First-principles data

With r2SCAN+U, we obtain for hexagonal Fe$_2$BP$_3$O$_{12}$ (#176) a paramagnetic Curie–Weiss temperature of -40 K. With r²SCAN, we obtain for Ti3Ta (Imm2) (remark: The state that began with all its spins parallel has lost its moments, and lies 3.7 meV per spin above this order in r2SCAN, which is far less than parallel spins do in the model. So its spins don't follow the model, and none of these values can be relied on) a paramagnetic Curie–Weiss temperature of -75 K.